Q: What does DFT-HSE06 give for the vacancy–S complex (V_O–S_O) in monoclinic HfO2 in P2_1/c, #14 (remark: a level of S_O–v_O may be missing)?
A: The binding energy of the complex for S_O (q = +2) + V_O (q = +2) ⇌ (S_O-V_O) (q = +4) (isolated defects minus complex) is 0.53 eV, the binding energy of the complex for S_O (q = 0) + V_O (q = +2) ⇌ (S_O-V_O) (q = +2) (isolated defects minus complex) is 1.40 eV, the binding energy of the complex for S_O (q = 0) + V_O (q = +1) ⇌ (S_O-V_O) (q = +1) (isolated defects minus complex) is 0.75 eV, the binding energy of the complex for S_O (q = 0) + V_O (q = 0) ⇌ (S_O-V_O) (q = 0) (isolated defects minus complex) is 0.34 eV and the binding energy of the complex for S_O (q = -1) + V_O (q = -1) ⇌ (S_O-V_O) (q = -2) (isolated defects minus complex) is 0.52 eV.